Computed values

SrMg2PtPb [#107] by r2SCAN+SOC => unit cell volume 250.9 Å³, number of atoms in the cell 10
Zn4C [Pm-3m] by DFT-PBEsol => volume of the conventional unit cell (Z = 1) 69.64 Å³